Computed values

When MnTiO4 (P2/c) is calculated with HSE06 hybrid DFT, the calculated Eg is 3.0 eV.

When Cs3Er3US8 (R-3m) is calculated with HSE06 hybrid DFT (remark: 4f levels left out), the calculated Eg is 2.6 eV.

We ran evGW0 on LaYScAlO6 (P-1) and found that its calculated Eg is 8.1 eV.

We ran HSE06 hybrid DFT on ZnFe3(P2O7)2 (P2_1/c) and found that its calculated Eg is 3.2 eV.